First-principles data

TaCo [Pm-3m, No. 221] by r2SCAN+SOC (remark: not the ground state) → net magnetic moment 1.84 μB/formula unit
SnGeSi4 [P2/m, No. 10] by DFT-r2SCAN → net magnetic moment 0.00 μB/formula unit
LaMn2SbAs [Cmcm, No. 63] by PBEsol+SOC (remark: another spin order may be lower) → net magnetic moment 3.92 μB/formula unit
SrCaCuH6 [P4/nmm, No. 129] by DFT-PBEsol → net magnetic moment 0.00 μB/formula unit
HfNbGe [I4/mmm] by DFT-PBEsol → net magnetic moment 0.00 μB/formula unit
LiSn4Se5 [I4/m] by DFT-r2SCAN → net magnetic moment 0.00 μB/formula unit
Cs2Ni5Al2V2O14 [P-1, No. 2] by r2SCAN+U+rVV10 → net magnetic moment 0.00 μB/formula unit
Tl2SnTe5 [I4/mcm, No. 140] by DFT-r2SCAN → net magnetic moment 0.00 μB/formula unit
Mn3Ni12Sb [P4/mmm, No. 123] by DFT-r2SCAN → net magnetic moment 17.49 μB/formula unit
Zr2VSSe5 [P3m1] by TM (remark: another spin order may be lower) → net magnetic moment 1.09 μB/formula unit
La4AgCrO8 [Cmmm, No. 65] by PBE+U → net magnetic moment 0.00 μB/formula unit
Fe6PtPd [Fm-3m, No. 225] by mBEEF (remark: another spin order may be lower) → net magnetic moment 18.40 μB/formula unit
niobium diiodide [F-43m, No. 216] by DFT-r2SCAN → net magnetic moment 0.00 μB/formula unit
As2CuO4 [P4/ncc, No. 130] by DFT-r2SCAN (remark: not the ground state) → net magnetic moment 1.00 μB/formula unit
scandium thiophosphate [P-1, No. 2] by r2SCAN+rVV10 → net magnetic moment 0.00 μB/formula unit
SrHfSnS5 [P21/m] by DFT-r2SCAN → net magnetic moment 0.00 μB/formula unit
Au5SbS4 [P2_1/c, No. 14] by r2SCAN+rVV10 → net magnetic moment 0.00 μB/formula unit
Ba3NpZr2O9 [P-3m1] by r2SCAN+U → net magnetic moment 0.00 μB/formula unit
Hg2ZnBeTe4 [I-42m, No. 121] by DFT-r2SCAN → net magnetic moment 0.00 μB/formula unit
BiOS [P4/nmm] by r2SCAN+rVV10 → net magnetic moment 0.00 μB/formula unit
K2LiInSb2 [P-4m2, No. 115] by DFT-PBE → net magnetic moment 0.00 μB/formula unit
TaPd2Pt [I4/mmm, No. 139] by DFT-r2SCAN → net magnetic moment 0.00 μB/formula unit
LaAu3Zn5 [P6_3/m, No. 176] by DFT-r2SCAN → net magnetic moment 0.00 μB/formula unit
CuAu-I-type platinum manganese by revTPSS → net magnetic moment 0.00 μB/formula unit